First-principles data

According to GGA-PBEsol, LaPt2Ge [Cmcm] has a cell volume of 322.0 Å³ and a number of formula units Z of 4. At the r2SCAN meta-GGA level, LiMnS2 [C2/m] shows a volume of the conventional unit cell of 129.4 Å³ and a number of atoms in the cell of 8.